Simulation summary

* MnTi2S6 (P-3m1): r²SCAN unit cell volume 179.1 Å³, number of atoms in the cell 9
* B2Al3P4As (R3m): PBEsol unit cell volume (hexagonal axes, Z = 3) 516.7 Å³, volume per atom 17.22 Å³
* TlBiS2 (thallium bismuth sulfide) (R-3m): LDA unit cell volume (hexagonal axes, Z = 3) 308.8 Å³
* HfMo2Si2C5 (R3m): PET-OMat-S (machine-learned potential) unit cell volume (hexagonal axes) 376.6 Å³, number of atoms in the cell 30
* MgAg2SiSe4 (I-42m): mBEEF unit cell volume (Z = 2) 405.9 Å³
* trigonal Te (P3121): SevenNet-0 (machine-learned potential) (remark: doubtful: it relaxed to a cell whose proportions differ from the given one's by over 8%) unit cell volume (3 atoms) 99.18 Å³
* Pb4AlSb3O13 (R3m): r²SCAN unit cell volume (hexagonal axes) 849.2 Å³, number of atoms in the cell 63, volume per atom 13.48 Å³
* CuNiCr2O8 (C2/m): r2SCAN+U+rVV10 unit cell volume 274.1 Å³, number of atoms in the cell 24, volume per atom 11.42 Å³